Calculations on Rb2KAcF8 (rubidium potassium actinium fluoride) (space group No. 119) with r²SCAN yield a magnetic polarization J of 0.098 T and a spin polarization at E_F of -100 %.